First-principles data

Formula	Symmetry	Method	Result
LiBaAcO3	Cmcm	HSE06	computed Eg (direct) 4.58 eV; computed band gap including spin-orbit coupling 4.01 eV; computed minimum vertical band gap in the presence of SOC 4.40 eV
monoclinic C4H5F2NO2	P21/c, no. 14	HSE06	computed Eg (direct) 7.21 eV; computed band gap including spin-orbit coupling 7.21 eV